Calculated properties

## cubic As1 Lu1 O6 Ra2 in Fm-3m
r2SCAN results
unit-cell volume (40 atoms): 560.4 Å³
volume per atom: 14.01 Å³

## monoclinic Ge1 N2 O1 Si1 in Cm
PET-OMat-S (machine-learned potential) results
unit-cell volume (20 atoms): 261.1 Å³
volume per atom: 13.05 Å³

## rhombohedral Mg1 N2 Ti1 in R-3m
r2SCAN-L results
unit-cell volume (hexagonal axes): 116.9 Å³
number of formula units Z: 3

## hexagonal Ir3 Zr5 in P6_3/mcm
r2SCAN results
unit-cell volume (16 atoms): 309.0 Å³

## Pt5TlP in P4/mmm
r2SCAN results
unit-cell volume: 112.8 Å³
number of atoms in the cell: 7

## hexagonal Au1 Cu1 Pt2 in P6_3/mmc
PET-MAD-S 1.6 (machine-learned potential) results
unit-cell volume (Z = 2): 120.2 Å³

## As2Te2ClI in P3m1
PET-OMAD-S+D3(BJ) (machine-learned potential) results
unit-cell volume: 160.2 Å³
number of atoms in the cell: 6

## orthorhombic Co1 H1 O2 in Cmcm
r2SCAN results
unit-cell volume (Z = 4): 120.3 Å³

## tetragonal Ce1 Mn2 O8 U1 in I-4
r2SCAN+U results
unit-cell volume (24 atoms): 292.8 Å³
volume per atom: 12.20 Å³

## tetragonal Ni1 P2 U1 in P4/nmm
PET-OMat-S (machine-learned potential) results
unit-cell volume: 126.5 Å³
number of atoms in the cell: 8

## orthorhombic Ni6 Sb1 Ta1 in Cmmm
PBEsol results
unit-cell volume (Z = 2): 194.1 Å³

## monoclinic Cl6 In1 Y1 in C2/c
r2SCAN+D3(BJ) results
unit-cell volume: 900.6 Å³
number of atoms in the cell: 32

## tetragonal In1 Pt9 Sn2 in P4/mmm
r2SCAN results
unit-cell volume: 195.0 Å³
number of formula units Z: 1
volume per atom: 16.25 Å³

## AlB2-type vanadium diboride in P6/mmm
PBEsol results
unit-cell volume (3 atoms): 22.99 Å³
volume per atom: 7.662 Å³

## cubic Ag1 Pd1 Ti2 in Fm-3m
r2SCAN results
unit-cell volume: 266.6 Å³
number of formula units Z: 4

## tetragonal Dy1 Mg2 Nd1 in P4/mmm
r2SCAN results
unit-cell volume (4 atoms): 113.2 Å³
volume per atom: 28.29 Å³